{"formula": "orthorhombic Pt3Ga2As", "sg": "#63", "xc": "DFT-r2SCAN", "platinum 5d density of states at the Fermi energy per eV per platinum atom": 0.27, "gallium 4s density of states at the Fermi energy per eV per gallium atom": 0.065, "gallium 4p density of states at the Fermi energy per eV per gallium atom": 0.34, "arsenic 4s density of states at the Fermi energy per eV per arsenic atom": 0.071, "arsenic 4p density of states at the Fermi energy per eV per arsenic atom": 0.48}
{"formula": "trigonal CeGdGa2I2", "sg": "#156", "xc": "r²SCAN+rVV10", "cerium 5d density of states at the Fermi energy per eV per cerium atom": 0.13, "cerium 4f density of states at the Fermi energy per eV per cerium atom": 0.053, "gadolinium 5d density of states at the Fermi energy per eV per gadolinium atom": 0.15, "gadolinium 4f density of states at the Fermi energy per eV per gadolinium atom": 0.006, "gallium 4s density of states at the Fermi energy per eV per gallium atom": 0.001, "gallium 4p density of states at the Fermi energy per eV per gallium atom": 0.031}